Calculated properties

Within optB88-vdW, TiWTaC$_{3}$ (titanium tungsten tantalum carbide) (P3m1) is found to have a cell volume V of 63.96 Å³ and a number of formula units Z of 1.

the Fe-Pt-Pd compound Fe$_{4}$Pt$_{3}$Pd (P-1) was studied in PBEsol, where its volume of the unit cell (Z = 1) equals 106.9 Å³ and its volume per atom equals 13.36 Å³.

the Fe-Co-Pd compound FeCo$_{3}$Pd$_{2}$ (P2/m) was studied in PET-OMat-S (machine-learned potential), where its unit-cell volume (Z = 1) equals 76.13 Å³ and its volume per atom equals 12.69 Å³.

the Nb-Cr compound Nb$_{8}$Cr (I4/mmm) was studied in SevenNet-0 (machine-learned potential), where its volume of the conventional unit cell (18 atoms) equals 319.5 Å³ and its volume per atom equals 17.75 Å³.

SrPbCu$_{2}$O$_{2}$S$_{2}$ (P3m1) was studied in rev-vdW-DF2, where its cell volume V equals 151.2 Å³ and its number of atoms in the cell equals 8.

Within PET-OMAD-S (machine-learned potential), Ag2BeHfSeTe3 (P1) is found to have a volume of the unit cell of 221.8 Å³, a number of formula units Z of 1 and a volume per atom of 27.73 Å³.

Within r²SCAN, Hf$_{2}$N$_{2}$Te (Immm) is found to have a volume of the unit cell (10 atoms) of 189.9 Å³.

LaHfGa2 (Cmmm) was studied in PBEsol (remark: doubtful: it relaxed to a cell whose proportions differ from the given one's by over 8%), where its unit-cell volume (8 atoms) equals 170.8 Å³ and its volume per atom equals 21.35 Å³.

Within PBEsol, the Pt-Rh-Au compound PtRh$_{4}$Au$_{4}$ (I4/mmm) is found to have a unit cell volume (18 atoms) of 274.6 Å³ and a volume per atom of 15.25 Å³.

Within PBEsol, W4Mo3 (C2/m) is found to have a cell volume (14 atoms) of 217.6 Å³.

Within r2SCAN+rVV10, Ti$_{2}$Au$_{5}$As$_{2}$ (titanium gold arsenide) (Cmcm) is found to have a unit cell volume (144 atoms) of 2500 Å³.

Zr$_{2}$TaTiSi$_{8}$ (zirconium tantalum titanium silicide) (C222) was studied in PBEsol, where its volume of the unit cell (Z = 2) equals 362.7 Å³.

NdZnI (P-3m1) was studied in rev-vdW-DF2, where its unit cell volume equals 183.0 Å³ and its number of atoms in the cell equals 6.

the Mg-Pt-Ag-Ga compound MgPtAgGa (F-43m) was studied in PBE, where its unit cell volume (Z = 4) equals 267.7 Å³.

ZrSi$_{6}$C$_{7}$ (I-4m2) was studied in GFN1-xTB (tight binding), where its cell volume V equals 336.0 Å³ and its number of atoms in the cell equals 28.

Within r2SCAN+U, Mn$_{2}$CrI$_{7}$ (manganese chromium iodide) (C2) is found to have a cell volume of 836.8 Å³, a number of atoms in the cell of 20 and a volume per atom of 41.84 Å³.